DFT results

formula, space group, method, result
orthorhombic Ba3SrBi2S, "Immm, No. 71", SOGGA, unit cell volume 569.4 Å³; number of formula units Z 2
monoclinic tin arsenide, "C2/m, No. 12", SCAN+rVV10, unit cell volume 665.4 Å³; number of formula units Z 12
orthorhombic BaCu2Te2, "Pnma, No. 62", r²SCAN, unit cell volume 517.2 Å³; number of formula units Z 4; volume per atom 25.86 Å³
orthorhombic MgIn2Ga, "Cmce, No. 64", r²SCAN, unit cell volume 730.2 Å³; number of atoms in the cell 32
δ1-molybdenum mononitride, -, MS2, unit cell volume (2 atoms) 19.99 Å³
monoclinic niobium tetrachloride, "C2/m, No. 12", r2SCAN+rVV10, unit cell volume (20 atoms) 486.0 Å³
tetragonal CsCaTlF4, "I4mm, No. 107", WC, unit cell volume 279.7 Å³; number of formula units Z 2; volume per atom 19.98 Å³
tetragonal TiFe6Al, "P4/mmm, No. 123", r²SCAN, unit cell volume 98.88 Å³; number of atoms in the cell 8; volume per atom 12.36 Å³
rhombohedral MgCr3VS8, "R3m, No. 160", r²SCAN, "unit cell volume (hexagonal axes, Z = 3) 733.2 Å³"
Ga2In3As3Sb2, Imm2, r2SCAN+D4, unit cell volume 565.9 Å³; number of formula units Z 2
tetragonal Sr2B2SiO7, "P-42_1m, No. 113", r²SCAN, unit cell volume (Z = 2) 268.3 Å³; volume per atom 11.18 Å³
orthorhombic BaCaCuF6, "Imma, No. 74", r2SCAN+U, unit cell volume (Z = 4) 527.4 Å³; volume per atom 14.65 Å³
hexagonal LiCuSe, "P6_3/mmc, No. 194", GGA-PBEsol, unit cell volume 97.52 Å³; number of atoms in the cell 6; volume per atom 16.25 Å³
tetragonal cadmium diarsenide, "I4_122, No. 98", HSE, unit cell volume 305.9 Å³; number of formula units Z 4
trigonal yttrium orthoaluminate, "P3m1, No. 156", r²SCAN, unit cell volume (5 atoms) 60.99 Å³; volume per atom 12.20 Å³
monoclinic C26H16Te2, "P2/c, No. 13", rVV10, unit cell volume 995.7 Å³; number of atoms in the cell 88